IrPtCu₂Zn₄ [No. 123] by r2SCAN → net magnetic moment μ 0.0 μB per atom